{"formula": "CoNiPt2", "sg": "P3m1", "xc": "EAM (force field)", "conventional cell volume (4 atoms) [Å³]": 51.85}